First-principles data

Ir$_{3}$InAl$_{2}$ (P4/mmm, No. 123) by r²SCAN+rVV10 => unit cell volume 86.63 Å³, number of formula units Z 1